Calculated properties

According to Boltzmann equation in r2SCAN, orthorhombic RuSi<sub>2</sub> (space group #64) has a proportion of κ<sub>L</sub> due to wave-like phonon tunnelling at 300 K (Boltzmann equation, r2SCAN) of 2.00 %, a lattice thermal conductivity anisotropy ratio κ<sub>max</sub>/κ<sub>min</sub> at 300 K (BTE, r2SCAN) of 1.14, a smallest eigenvalue of the κ<sub>L</sub> tensor at 300 K (r2SCAN-BTE) of 18.79 W m-1 K-1, a r2SCAN average phonon linewidth-to-frequency ratio at 300 K of 0.4 % and an average lattice thermal conductivity at 300 K from the Boltzmann transport equation with r2SCAN of 19.93 W m-1 K-1.